DFT results

| Compound | Space group | System | Method | Remark | Result |
|---|---|---|---|---|---|
| ZnSe2O5 | Pbcn | N on O's site, site 4c at 0 0.43 0.25 | hybrid DFT (HSE06) | - | transition level above valence band (+3/+2) 0.74 eV; transition level below conduction band (+3/+2) 3.67 eV; transition level above valence band (0/-1) 1.29 eV; transition level below conduction band (0/-1) 3.12 eV |
| Ag₂La₂O₂TeSe | P4mm, tetragonal | F dopant on a Se site (F_{Se}) | r2SCAN with HSE06 band edges | - | transition level above valence band (+1/0) 0.89 eV; transition level below conduction band (+1/0) 1.16 eV; transition level above valence band (0/-1) 0.90 eV; transition level below conduction band (0/-1) 1.15 eV |
| Y2SiO5 | P21/c | Zr on Y's site, site 4e at 0.03 0.13 0.23 | hybrid DFT (HSE06) | - | transition level above valence band (+1/0) 5.20 eV; transition level below conduction band (+1/0) 1.32 eV; transition level above valence band (0/-1) 5.77 eV; transition level below conduction band (0/-1) 0.75 eV |
| Ga₂CaO₄ | Pna2₁, orthorhombic | N dopant on an O site (N_{O}), site 4a at 0.09 0.13 0.52 | hybrid DFT (HSE06) | - | transition level above valence band (+3/+2) 1.01 eV; transition level below conduction band (+3/+2) 3.86 eV; transition level above valence band (0/-1) 2.81 eV; transition level below conduction band (0/-1) 2.06 eV |
| Ta₆Sr₃Si₄O₂₆ | P6̄2m, hexagonal | Si vacancy defect (Vac_{Si}) | r2SCAN with HSE06 band edges | - | transition level above valence band (-3/-4) 2.48 eV; transition level below conduction band (-3/-4) 2.23 eV |
| cubic Ca₂Ge | - | Li dopant on a Ca site (Li_{Ca}) | r2SCAN with HSE06 band edges | - | transition level above valence band (0/-1) 0.36 eV; transition level below conduction band (0/-1) 0.67 eV |
| ordered GeSe₀.₅S₀.₅ | P2₁/m, monoclinic | Ga dopant on a Ge site (Ga_{Ge}), site 2e at 0.36 0.25 0.88 | r2SCAN+rVV10 with HSE06 band edges | - | transition level above valence band (0/-1) 0.47 eV; transition level below conduction band (0/-1) 1.07 eV |
| VScO₄ | Cmcm, orthorhombic | Co dopant on a Sc site (Co_{Sc}) | r2SCAN with HSE06 band edges | further charges may be stable | transition level above valence band (+2/+1) 0.56 eV; transition level below conduction band (+2/+1) 4.07 eV; transition level above valence band (+1/0) 1.40 eV; transition level below conduction band (+1/0) 3.23 eV; transition level above valence band (0/-1) 2.35 eV; transition level below conduction band (0/-1) 2.28 eV |
| alpha-Al₂O₃ | - | complex of a Cl dopant on an O site and the H interstitial (Cl_{O}–Hᵢ) | hybrid DFT (HSE06) | at or just beyond a band edge in HSE06 | transition level above valence band (0/-2) 8.20 eV; transition level below conduction band (0/-2) -0.10 eV |
| α-Si₃N₄ | - | Sn dopant on a Si site (Sn_{Si}), site 6c at 0.08 0.51 0 | r2SCAN with HSE06 band edges | - | transition level above valence band (0/-2) 4.48 eV; transition level below conduction band (0/-2) 1.65 eV |
| M'-TaLuO₄ | P2/c, monoclinic | Lu vacancy defect (Vac_{Lu}) | hybrid DFT (HSE06) | - | transition level above valence band (+3/+2) 1.11 eV; transition level below conduction band (+3/+2) 4.65 eV; transition level above valence band (0/-1) 1.45 eV; transition level below conduction band (0/-1) 4.30 eV |
| Si | - | complex of a substitutional Al atom and the Ni interstitial (Al_{Si}–Niᵢ) | hybrid DFT (HSE06) | - | transition level above valence band (0/-1) 0.68 eV; transition level below conduction band (0/-1) 0.46 eV |
| Nb₂MgO₆ | Pbcn, orthorhombic | Mg vacancy defect (Vac_{Mg}) | hybrid DFT (HSE06) | further charges may be stable | transition level above valence band (+3/+2) 0.96 eV; transition level below conduction band (+3/+2) 4.35 eV; transition level above valence band (+2/+1) 1.17 eV; transition level below conduction band (+2/+1) 4.13 eV |
| ordered SiSe₀.₅S₁.₅ | Cm, monoclinic | H interstitial (Hᵢ) | r2SCAN+rVV10 with HSE06 band edges | - | transition level above valence band (+1/-1) 1.99 eV; transition level below conduction band (+1/-1) 1.51 eV |
| ordered CaMgGe₀.₅Si₀.₅ | P4mm, tetragonal | Mg vacancy defect (Vac_{Mg}) | hybrid DFT (HSE06) | - | transition level above valence band (0/-1) 0.01 eV; transition level below conduction band (0/-1) 0.48 eV; transition level above valence band (-1/-2) 0.04 eV; transition level below conduction band (-1/-2) 0.45 eV |
| AlN | - | complex of an O dopant on a N site and the H interstitial (O_{N}–Hᵢ) | DFT (r2SCAN) | at or just beyond a band edge in HSE06 | transition level above valence band (0/-2) 5.12 eV |
| ordered Mg₀.₅Cd₀.₅O | R3̄m, rhombohedral | In dopant on a Cd site (In_{Cd}) | DD-RSH-CAM | - | transition level above valence band (+1/0) 4.02 eV; transition level below conduction band (+1/0) 0.02 eV |
| ordered Cd₀.₇₅Zn₀.₂₅S | P4̄3m, cubic | Cd vacancy defect (Vac_{Cd}) | hybrid DFT (HSE06) | further charges may be stable | transition level above valence band (+4/+2) 0.09 eV; transition level below conduction band (+4/+2) 2.24 eV; transition level above valence band (+2/0) 0.79 eV; transition level below conduction band (+2/0) 1.55 eV; transition level above valence band (0/-2) 1.20 eV; transition level below conduction band (0/-2) 1.13 eV |
| baddeleyite-type HfO₂ | - | complex of a Nb dopant on a Hf site and a Zr dopant on a Hf site (Nb_{Hf}–Zr_{Hf}) | hybrid DFT (HSE06) | - | transition level above valence band (+1/0) 3.75 eV; transition level below conduction band (+1/0) 1.94 eV; transition level above valence band (0/-1) 4.49 eV; transition level below conduction band (0/-1) 1.20 eV |
| AlF₃ | Cmcm, orthorhombic | Ho dopant on an Al site (Ho_{Al}), site 8d at 0.25 0.25 0 | r2SCAN with HSE06 band edges | 4f levels left out | transition level above valence band (+1/0) 2.07 eV; transition level below conduction band (+1/0) 8.18 eV; transition level above valence band (0/-2) 10.25 eV |
| low-temperature Ag₇PS₆ argyrodite | - | H interstitial (Hᵢ) | r2SCAN with HSE06 band edges | - | transition level above valence band (+1/-1) 1.48 eV; transition level below conduction band (+1/-1) 0.48 eV |
| MgAgAsO₄ | I4̄, tetragonal | Ag vacancy defect (Vac_{Ag}) | hybrid DFT (HSE06) | further charges may be stable | transition level above valence band (0/-1) 0.78 eV; transition level below conduction band (0/-1) 2.73 eV |
| Ag2In2Te3S | C2 | S vacancy | hybrid DFT (HSE06) | further charges may be stable | transition level above valence band (+2/0) 0.18 eV; transition level below conduction band (+2/0) 0.89 eV; transition level above valence band (0/-1) 1.00 eV; transition level below conduction band (0/-1) 0.07 eV |
| Ca5Ga6O14 | Cmc21 | O vacancy, site 8b at 0.16 0.15 0.91 | r2SCAN with HSE06 band edges | further charges may be stable | transition level above valence band (+2/0) 2.67 eV; transition level below conduction band (+2/0) 2.24 eV |
| 2H-WSe₂ | - | Cu dopant on a W site (Cu_{W}) | hybrid DFT (HSE06) | - | transition level above valence band (+1/0) 0.01 eV; transition level below conduction band (+1/0) 1.51 eV; transition level above valence band (0/-1) 0.69 eV; transition level below conduction band (0/-1) 0.83 eV; transition level above valence band (-1/-2) 1.13 eV; transition level below conduction band (-1/-2) 0.39 eV |
| MgCd3Te4 | Amm2 | Al on Mg's site | hybrid DFT (HSE06) | - | transition level above valence band (+1/0) 1.90 eV; transition level below conduction band (+1/0) 0.02 eV |
| chalcopyrite CdSiP₂ | - | Si vacancy defect (Vac_{Si}) | r2SCAN with HSE06 band edges | - | transition level above valence band (+2/0) 0.64 eV; transition level below conduction band (+2/0) 1.38 eV; transition level above valence band (-3/-4) 1.81 eV; transition level below conduction band (-3/-4) 0.20 eV |
| Ag₂P₃ | C2/m, monoclinic | S dopant on a P site (S_{P}), site 8j at 0.17 0.38 0.68 | r2SCAN with HSE06 band edges | - | transition level above valence band (+1/0) 0.90 eV; transition level below conduction band (+1/0) 0.12 eV; transition level above valence band (0/-1) 0.93 eV; transition level below conduction band (0/-1) 0.09 eV |
| ErKO₂ | R3̄m, rhombohedral | H interstitial (Hᵢ) | hybrid DFT (HSE06) | 4f levels left out | transition level above valence band (+1/-1) 3.77 eV; transition level below conduction band (+1/-1) 1.87 eV |
| ZnAlON | Pmc21 | N vacancy | r2SCAN with HSE06 band edges | further charges may be stable | transition level above valence band (+3/+1) 0.60 eV; transition level below conduction band (+3/+1) 2.84 eV; transition level above valence band (+1/0) 3.34 eV; transition level below conduction band (+1/0) 0.10 eV |
| brownmillerite In₂Sr₂O₅ | - | H interstitial (Hᵢ) | r2SCAN with HSE06 band edges | - | transition level above valence band (+1/-1) 2.17 eV; transition level below conduction band (+1/-1) 0.13 eV |
| orthorhombic Zn₂BaAs₂ | - | interstitial Zn (Znᵢ) | r2SCAN with HSE06 band edges | further charges may be stable | transition level above valence band (+2/+1) 0.48 eV; transition level below conduction band (+2/+1) 0.30 eV |